compound, symmetry, functional, E_form [eV/atom]
BTaV2, Cmcm, r²SCAN, -0.48
YFe3GaB, P6/mmm, r²SCAN, -0.28